First-principles data

LiBa3N [P63/mmc] was studied in r²SCAN+rVV10, where its average Bader volume of Li equals 18.1 Å^3, its average Bader volume of Ba equals 41.8 Å^3 and its average Bader volume of N equals 18.9 Å^3.
A V_Ba^× center in Ba4Zr3TiO12 [I4mm] (Ba-rich regime) was studied in r²SCAN, where its formation energy E_f equals 9.2 eV.
An O_i center in HfTiO4 [P-1] was studied in r²SCAN with HSE06 band edges, where its ε(2+/+) − Ev equals 0.61 eV, its Ec − ε(2+/+) equals 4.31 eV, its ε(+/0) − Ev equals 1.26 eV, its Ec − ε(+/0) equals 3.66 eV, its ε(0/2-) − Ev equals 2.17 eV and its Ec − ε(0/2-) equals 2.75 eV.
Within r²SCAN with HSE06 band edges, a Be_B center in SrMgB2O5 [P21/c] (4e site (0.18, 0.09, 0.43)) is found to have a zero-phonon transition energy for electron capture by the q = 0 defect of 5.00 eV, a reorganisation energy λ for electron capture by a centre of charge 0 of 1.31 eV, a mean phonon energy Eph for capture of an electron by the 0 charge state of 73 meV, a lower bound on the electron–phonon coupling strength (Huang–Rhys S) for electron capture at defect charge 0 of 17.8 and an emission peak energy for radiative electron capture in charge state 0 of 3.69 eV.
CaMg2Cl6·12H2O [R-3] was studied in r²SCAN+rVV10, where its modulus of rigidity equals 3.6 GPa, its modulus of elasticity in tension equals 10.0 GPa, its Poisson's coefficient ν equals 0.40, its volumetric mass density equals 1.74 g cm⁻³, its bulk modulus B equals 14.4 GPa and its universal elastic anisotropy (AU) equals 4.2. Experimentally, it has a density of 1.667 g/cm³ (tachyhydrite, specific gravity).
K2Mn3S4 [P2/c] was studied in r²SCAN, where its net magnetic moment μ equals 0.0 μB/atom.
Within r²SCAN+SOC, K2Sn2S5 [C2/c] is found to have a conductivity-to-relaxation-time ratio (undoped, most conductive direction, 900 K) of 0.00018 ×10¹⁸ per Ω m s, an undoped σ/τ along the second-best conducting axis at 900 K of 3.8e-05 ×10¹⁸ per Ω m s and a lowest principal conductivity over scattering time at 900 K without doping of 2.6e-05 ×10¹⁸ per Ω m s.
Within r²SCAN+rVV10, MnCr2Se6 [C2/m] (600 K) is found to have a median mean free path of heat-carrying phonons of 20 nm, a median group velocity of heat-carrying phonons of 2.0 km/s and a median phonon lifetime (heat-carrying modes) of 9.3 ps.
Within HSE, a nearest-neighbor V_O–La_Zr pair in zircon (ZrSiO4) is found to have a spin magnetic moment in the +2 charge state of 1 μ_B, a spin magnetic moment in the +1 charge state of 0 μ_B, a spin magnetic moment in the -1 charge state of 0 μ_B and a spin magnetic moment in the -2 charge state of 1 μ_B.
Al5Si [P-62m] was studied in r²SCAN, where its bare Drude plasma energy equals 11.73 eV, its minimum unscreened plasma energy over polarizations equals 11.49 eV, its lowest plasmon energy ħω_pl equals 16.67 eV, its plasmonic quality factor −ε1/ε2 at 633 nm equals 3.0, its fraction of incident sunlight absorbed by an opaque specimen equals 7 % and its luminous transmittance T_lum for a 10 nm thin film equals 7 %.
Gd2Sc2Ga2O [I4/mmm] was studied in r²SCAN, where its cell volume per atom equals 21 Å^3/atom.
hexagonal MgTe (10-10) on rhombohedral CaPdF6 (10-11), coincidence cell 2 was studied in r²SCAN+rVV10 with HSE06 band edges, where its valence band discontinuity ΔEv (positive if higher in MgTe) equals 2.94 eV and its conduction band discontinuity ΔEc (positive if higher in MgTe) equals 1.62 eV.
Within r²SCAN, CuMgMo2N3 [P3m1] is found to have a formation energy from the elements of -0.7 eV per atom.
Within r²SCAN+rVV10, TlReOCl4 [C2/m] is found to have an E above hull of 13 meV/atom, a cohesive energy per atom of 3.85 eV per atom, a volumetric mass density of 5.75 g cm⁻³ and a DFT+SOC formation energy of -1.182 eV per atom.
The (011) surface of CsSmMnSe3 [Cmcm] (outermost layer Mn, subsurface Se) was studied in r²SCAN+rVV10 (remark: 4f levels left out), where its isotropic surface stress f (tensile positive) equals 0.3 N/m.
U2ClF6 [C2/m] was studied in HSE, where its maximum absolute local magnetic moment on U (atomic-sphere integration) equals 2.12 μ_B.